{"compound": "SrCaPb", "space_group": "Pnma", "method": "DFT (r2SCAN)", "unit cell volume [Å³]": 427.9, "number of atoms in the cell": 12, "volume per atom [Å³]": 35.66}
{"compound": "hexagonal ordered CsZnAs₀.₅P₀.₅", "space_group": "P6̄m2, no. 187", "method": "r2SCAN+rVV10", "unit cell volume [Å³]": 173.4, "number of atoms in the cell": 6}
{"compound": "ZrTaTi2V2Ru2", "space_group": "P-4m2", "method": "DFT (r2SCAN)", "unit-cell volume (8 atoms) [Å³]": 127.7, "volume per atom [Å³]": 15.97}
{"compound": "triclinic Na₂W₄O₁₃", "space_group": "P1̄, no. 2", "method": "DFT (r2SCAN)", "unit cell volume (38 atoms) [Å³]": 483.0}
{"compound": "tetragonal SrCaRhH₅", "space_group": "P4/nmm, no. 129", "method": "DFT (r2SCAN)", "unit-cell volume [Å³]": 203.4, "number of atoms in the cell": 16}
{"compound": "cubic SbNa₃", "method": "SCAN", "unit cell volume (16 atoms) [Å³]": 413.0}
{"compound": "Ga2Al3As5", "space_group": "Cm", "method": "HSE03", "unit cell volume [Å³]": 460.4, "number of formula units Z": 2}
{"compound": "monoclinic Ca₂ZnNSb", "space_group": "P2₁/m, no. 11", "method": "optB88-vdW", "unit cell volume (10 atoms) [Å³]": 220.2}